r2SCAN run on Hf-Ti-Cr-Mn compound HfTiCrMn3 in P63mc, #186 finished: net moment = 3.69 μB/formula unit
r2SCAN+rVV10 run on C10H10CuN2O6P2 in P-1, #2 finished: net magnetic moment = 1.00 μB/formula unit
HSE06 run on RbLaW2O8 in C2/m finished: magnetic moment = 0.00 μB per formula unit
r2SCAN run on Nb-Ni-Rh-Al compound NbNi8RhAl2 in P4/mmm, #123 finished: total magnetic moment = 1.62 μB per formula unit
r2SCAN run on Ti-Co-Cu compound TiCo4Cu in F-43m, #216 (remark: doubtful) finished: total spin moment = 5.60 μB/formula unit
HSE06 run on In5O18RhV2Zn4 in C2/m, #12 finished: magnetic moment = 0.00 μB/formula unit
PBE run on S4SiSrTl2 in Ama2, #40 finished: net moment = 0.00 μB/formula unit
r2SCAN run on Fe13Ga3 in Amm2 finished: total magnetic moment = 33.8 μB/formula unit
HSE12s run on Ru2Co3Pd2 in C2/m (remark: another spin order may be lower) finished: net magnetic moment per formula unit = 11.38 μB
BEEF-vdW run on TaFeNi2 in I4/mmm (remark: another spin order may be lower) finished: magnetic moment per formula unit = 1.85 μB
vdW-DF3-opt2 run on AlHS2 in Cmc21, #36 finished: total spin moment = 0.00 μB/formula unit
r2SCAN+rVV10 run on PrRh3Si2 (praseodymium rhodium silicide) in Imma, #74 (remark: 4f moments left out) finished: total magnetic moment = 0.00 μB per formula unit
r2SCAN run on Pd-In compound PdIn2 in Fm-3m, #225 finished: magnetic moment per formula unit = 0.00 μB
r2SCAN run on Ca3Mg3Sb4 (calcium magnesium antimonide) in P3m1, #156 finished: net moment per formula unit = 0.00 μB
PBEsol run on Pd-Ni compound PdNi in R-3m, #166 finished: magnetic moment = 1.08 μB per formula unit
LDA run on SrRh2O6 (strontium rhodium oxide) in P-31m, #162 finished: magnetic moment per formula unit = 0.00 μB
HISS run on Pd-Ni compound PdNi8 in I4/mmm, #139 (remark: doubtful: the run may have ended in a false, metastable or unconverged electronic or spin state) finished: net magnetic moment = 7.43 μB per formula unit
PBEsol run on CuV2O6 (copper vanadium oxide) in P-1, #2 finished: net moment per formula unit = 1.00 μB
r2SCAN+rVV10 run on Ti-Cd-Ga compound Ti4Cd9Ga3 in P4/mmm, #123 (remark: the magnetic order is undecided) finished: total magnetic moment = 0.00 μB/formula unit
vdW-DF-C09 run on Ir-Co-Ni-Ga compound IrCo2NiGa4 in R-3m, #166 (remark: other calculations of this phase find no net moment) finished: net magnetic moment per formula unit = 1.30 μB
r2SCAN+U run on Ba2VF6 (barium vanadium fluoride) in P21/c, #14 finished: net moment = 3.00 μB per formula unit
r2SCAN+rVV10 run on HfNiAs2 (hafnium nickel arsenide) in P42/mmc, #131 finished: total spin moment = 0.00 μB/formula unit
r2SCAN run on BO3PSr3 in P63/mmc, #194 finished: total magnetic moment = 0.00 μB per formula unit
r2SCAN+U+rVV10 run on CuAl2O4 in P42/mcm finished: net moment = 0.00 μB per formula unit
r2SCAN run on HfCo3B2 (hafnium cobalt boride) in P6/mmm, #191 finished: magnetic moment per formula unit = 0.00 μB
r2SCAN run on SrHfN2 (strontium hafnium nitride) in P63/mmc, #194 finished: total magnetic moment per formula unit = 0.00 μB
PBE+U run on Ca2CdCrO5 (calcium cadmium chromium oxide) in Cc, #9 (remark: another spin order may be lower) finished: magnetic moment = 2.06 μB/formula unit
HSEsol run on Al2GeO5 in C2/c, #15 finished: magnetic moment = 0.00 μB/formula unit
r2SCAN+U run on CuHfF6 (copper hafnium fluoride) in I4/mmm, #139 finished: magnetic moment per formula unit = 0.00 μB
r2SCAN+D4 run on LiHTeO4 in Pc finished: net moment = 0.00 μB per formula unit
PBEsol run on Fe-Ir-Ni-Al compound FeIrNiAl in Pmmm, #47 (remark: another spin order may be lower) finished: net moment = 3.50 μB/formula unit
r2SCAN+U run on Be2MnCl6 (beryllium manganese chloride) in C2/c, #15 finished: total spin moment = 0.00 μB/formula unit